* Co<sub>4</sub>HfGe<sub>6</sub> (I-42m), +1% [110] uniaxial strain: r2SCAN meta-GGA ⟨ε<sub>⊥</sub>⟩ -0.388 %